Calculated properties

Li<sub>2</sub>InBiCl<sub>6</sub> (lithium indium bismuth chloride) (#148) / r2SCAN / volume of the unit cell (hexagonal axes) 869.5 Å³ / number of formula units Z 3
Mg<sub>3</sub>AuGa<sub>2</sub>Al<sub>3</sub> intermetallic (#189) / r2SCAN / volume of the conventional unit cell 163.1 Å³ / number of formula units Z 1
SrPb<sub>5</sub>Te<sub>6</sub> (strontium lead telluride) (#12) / r2SCAN / volume of the unit cell (24 atoms) 851.3 Å³
zinc-blende SiGe / GFN1-xTB (tight binding) / conventional cell volume 185.1 Å³ / number of formula units Z 4 / volume per atom 23.14 Å³
HfO<sub>2</sub> (hafnium oxide) (#164) / PBE+D3(BJ) / cell volume 41.79 Å³ / number of formula units Z 1
MnPt<sub>3</sub>Se<sub>7</sub> (manganese platinum selenide) (#147) / r2SCAN+rVV10 / unit-cell volume 470.6 Å³ / number of atoms in the cell 22
Cu3O2F2 (P21/c) / r2SCAN / unit cell volume 159.6 Å³ / number of formula units Z 2
V<sub>4</sub>Re<sub>3</sub>Os intermetallic (#229) / PBEsol / volume of the unit cell 216.2 Å³ / number of formula units Z 2 / volume per atom 13.51 Å³
Si1 Sn1 (#15) / PET-OMAD-S (machine-learned potential) / unit-cell volume (16 atoms) 386.9 Å³
Ge1 Sb2 Se4 (#160) / rVV10 / unit cell volume (hexagonal axes, Z = 3) 574.0 Å³
KFeF3 (Pm-3m) / PBEsol (remark: not the ground state) / unit-cell volume (Z = 1) 68.15 Å³
RbSnBr<sub>3</sub> (rubidium tin bromide) (#221) / PBEsol / volume of the unit cell 191.7 Å³ / number of formula units Z 1
Ge1 In2 Pd1 Te5 (#4) / r2SCAN+rVV10 / unit cell volume 2226 Å³ / number of formula units Z 8
Zr<sub>3</sub>TiC (zirconium titanium carbide) (#221) / TM / unit cell volume (Z = 1) 93.89 Å³
Nb1 Pt1 S2 Se2 (#164) / r2SCAN+D3(BJ) / unit cell volume (6 atoms) 125.0 Å³ / volume per atom 20.83 Å³
Nd<sub>2</sub>Ni<sub>2</sub>Ga intermetallic (#71) / r2SCAN / cell volume 194.1 Å³ / number of atoms in the cell 10
In3Ga3Sb2As4 (P3m1) / PET-MAD-S 1.6 (machine-learned potential) / cell volume (Z = 1) 332.3 Å³
FrBiBr<sub>6</sub> (francium bismuth bromide) (#148) / PBEsol / unit cell volume (hexagonal axes, Z = 3) 845.9 Å³
La2 O4 (#12) / r2SCAN / cell volume 185.9 Å³ / number of formula units Z 2 / volume per atom 15.49 Å³
CuTiCl<sub>6</sub> (copper titanium chloride) (#3) / r2SCAN+U+rVV10 / unit-cell volume (16 atoms) 416.5 Å³ / volume per atom 26.03 Å³
NaScSnBr<sub>6</sub> (sodium scandium tin bromide) (#163) / r2SCAN+rVV10 / unit cell volume (Z = 2) 546.5 Å³
WRhPt<sub>3</sub> intermetallic (#15) / r2SCAN / conventional cell volume 298.6 Å³ / number of atoms in the cell 20
Y<sub>3</sub>In<sub>4</sub>Ge (yttrium indium germanide) (#140) / r2SCAN / unit-cell volume 796.2 Å³ / number of formula units Z 4
Ag2HgSiSe3S (Cm) / r2SCAN / cell volume V (Z = 2) 397.3 Å³ / volume per atom 24.83 Å³